DFT results

At the r²SCAN level, Pd₈PtTe₂ (palladium platinum telluride) [C2/m, #12] shows an orbital-resolved DOS at EF for Pd 4d (eV⁻¹ per Pd atom) of 0.44, an orbital-resolved DOS at EF for Pt 5d (eV⁻¹ per Pt atom) of 1.30, an orbital-resolved DOS at EF for Te 5s (eV⁻¹ per Te atom) of 0.053 and an orbital-resolved DOS at EF for Te 5p (eV⁻¹ per Te atom) of 0.44. According to PBEsol+D3(BJ), Br₃ClCu₂ [Pm, #6] has a net magnetic moment μ of 0.06 μB/atom. At the r²SCAN level, strontium tin oxide [Cmcm, #63] shows a hole effective mass along c of 2.9 m_e, a hole effective mass along the b axis of 4.8 m_e and a mh* (∥ a) of 5.2 m_e. According to r²SCAN, a boron–vacancy defect pair (B_Si–Va_Ge) in zinc-blende GeSi [F4̄3m, #216] (compositionally ordered alloy) (remark: B_Si–v_Ge(-1) can rearrange into a lower defect) has a ΔE relative to the closest pair (lowest found, q = -1, d = 4.6 Å) of 0.22 eV. According to r²SCAN, beta-niobium oxide phosphate [Pnma, #62] has a C44 of 79.7 GPa, a C55 of 59.0 GPa and a C66 of 45.0 GPa. At the HSE level, Ca2BiZnO5 [Cmc21] shows a max. abs. magnetic moment per O atom (within atomic spheres) of 0.29 μB and a max. abs. magnetic moment per Bi atom (within atomic spheres) of 0.10 μB. According to r²SCAN, amorphous Si₁₃.₂La₁₀.₁Ta₇.₄Ti₃O₆₆.₂ (remark: a learned potential made the glass) has a formation energy per atom of -3.201 eV per atom. According to r2SCAN+rVV10, SrHg(110) deposited on HgCdTe₂(100) [zincblende (110)] has a minimum atom–atom distance between film and substrate of 2.83 angstrom and a dipole-induced potential shift at the interface of -1.86 eV. According to r²SCAN, intermetallic MgAgZn₂ [P4/mmm, #123] (cell parameters taken from MgPdZn₂) has a lowest zone-center optical phonon frequency (negative if imaginary) of 120.6 cm⁻¹. According to r2SCAN+rVV10, Cs₂RbK₃Br₆ (cesium rubidium potassium bromide) [C2/m, #12] has an electron occupation of the 4p subshell per bromine atom of 5.8 and a VBM-referenced center of mass of the occupied Br 4p partial DOS of -0.41 eV. At the r²SCAN level, a (101) slab of SrCaZn₂F₈ (strontium calcium zinc fluoride) [I4̄, #82] (outermost layer SrF, subsurface F, from the bulk band edges) shows an E_vac − E_CBM of 1.08 eV. According to TPSS, intermetallic CuRh₃Al₄ [Pmmm, #47] has a V/N of 13.3 Å³/atom. According to r²SCAN, Cs₂Cu₆S₂SeTe [Cm, #8] has a directional harmonic mean hole mass ⟨1/mh*⟩⁻¹ of 0.625 m_e and a mixing energy relative to CsCu₃SSe and CsCu₃STe in the P3m1 structure of 2.886 meV/atom. According to r²SCAN, intermetallic VNiIrGa [I4̄m2, #119] has a C11 of 294 GPa, a C12 of 178 GPa, a C13 of 208 GPa, a C33 of 319 GPa, a C44 of 99.9 GPa and a C66 of 125 GPa. At the r2SCAN+rVV10 level, amorphous Bi58Nb42 oxide (remark: a learned potential made the glass; this method failed its lab check; its conductivities tend to be low) shows an AF thermal conductivity at 600 K of 0.670 W/mK. According to r2SCAN with HSE06 band edges, nitrogen replacing oxygen in MgCd₇O₈ (magnesium cadmium oxide) [P3m1, #156] (1b site at fractional coordinates 1/3, 2/3, 0.89, optimal growth conditions for forming this defect) has a defect formation energy at mid-gap of 3.19 eV. According to HSE06 + spin-orbit coupling, n-type conduction in half-Heusler BiCoZr has a Seebeck coefficient S at T = 900 K and doping concentration 1e+18 cm⁻³ of -726 uV/K, a Seebeck coefficient S at T = 900 K and doping concentration 1e+19 cm⁻³ of -568 uV/K, a Seebeck coefficient S at T = 900 K and doping concentration 1e+20 cm⁻³ of -371 uV/K and a Seebeck coefficient S at T = 900 K and doping concentration 1e+21 cm⁻³ of -180 uV/K. At the GFN1-xTB (tight binding) level, InGaAl2P4 [Amm2] shows a V/N of 22.7 Å³/atom. At the r²SCAN level, KLuCr₂O₈ (potassium lutetium chromium oxide) [P3̄m1, #164] shows an effective mass of electrons of 2.60 m_e. At the r2SCAN+rVV10 level, Cs3SrPu2Br9 [P-3m1] shows a ΔHf of -2.00 eV per atom. At the r2SCAN+rVV10 level, C₁₈H₂₁N [P1̄, #2] shows a V/N of 8.2 Å³/atom. At the r2SCAN+rVV10 with HSE06 band edges level, bismuth diselenide [C2/m, #12] shows an n-type doping limit (E_CBM − EF) of -0.01 eV. At the r2SCAN+rVV10 level, Bi₂Ni₂S₅ (bismuth nickel sulfide) [P3̄, #147] shows a calculated minimum direct energy gap of 0.42 eV. According to B3PW91, Ag₄SSe₄Si₂Te [Pmc2₁, #26] (m/n superlattice, m = 2, n = 2) has a median of the energy distribution of optical transitions of 5.855 eV. According to r2SCAN+U+rVV10, FeMoCl₆ (iron molybdenum chloride) [P3̄1c, #163] has an EFG tensor eigenvalue Vzz for Fe of 0.20 ×10²¹ V/m², an EFG asymmetry parameter η at the Fe site of 0.00, an EFG tensor eigenvalue Vzz for Mo of 0.65 ×10²¹ V/m², an EFG asymmetry parameter η at the Mo site of 0.00, an absolute value of the nuclear quadrupole coupling constant of molybdenum of 0.346 MHz and a highest pure quadrupole resonance frequency of molybdenum of 0.104 MHz. At the PBEsol+SOC level, N₂TeU₂ [I4/mmm, #139] ([100]–[001] shear strain: +1.8%) shows a net magnetic moment μ of 0.67 μB/atom. According to r²SCAN, AsCuS₂ [R3̄, #148] has a VBM-referenced center of mass of the occupied S 3p partial DOS of -3.83 eV. According to DFT-LDA, Al₂Ge₂O₇ [C2/m, #12] (remark: doubtful: it includes the strain energy of another functional's geometry) has a ΔHf of -2.46 eV per atom. At the HSE level, AcNaSeSr₂Te₃ [Pm, #6] shows a ΔHf of -1.84 eV per atom. At the r2SCAN+rVV10 level, GeP₄Sr₃ [Pnma, #62] shows a me*[010] of 0.15 m_e, a me*[100] of 3.3 m_e and an electron effective mass along the c axis of 5.0 m_e. According to r2SCAN+rVV10, CsGdSe₂ (cesium gadolinium selenide) [R3̄m, #166] has an electron occupation of the 5p subshell per cesium atom of 6.0, a VBM-referenced center of mass of the occupied Cs 5p partial DOS of -8.21 eV, an electron occupation of the 5d subshell per gadolinium atom of 1.8, an electron occupation of the 4f subshell per gadolinium atom of 7.1, a VBM-referenced center of mass of the occupied Gd 4f partial DOS of -4.28 eV and an electron occupation of the 4p subshell per selenium atom of 4.9. According to r2SCAN+rVV10, berthierite (FeS₄Sb₂) (remark: in its own antiferromagnetic order) has a net magnetic moment μ of 0.00 μB/atom.